Calculated properties

1. Sc2BiSb (P63/mmc): r2SCAN-L (remark: doubtful: it includes the strain energy of another functional's geometry) energy relative to the P3m1 order with 25% unlike pairs -7.135 meV/atom